Computed values

Q: What does r2SCAN+rVV10 shifted to the HSE06 gap give for neodymium uranium bromide (NdUBr6) (space group Amm2, No. 38) (remark: 4f levels left out)?
A: The computed absorption onset energy minus bandgap is 0.03 eV, the energy at which direct absorption first reaches 10 per micrometre is 5.24 eV, the α_dir(589 nm) is 3.8 per μm and the limiting efficiency of a 0.5-micrometre-thick solar cell based on the direct absorption spectrum is 25.0 %.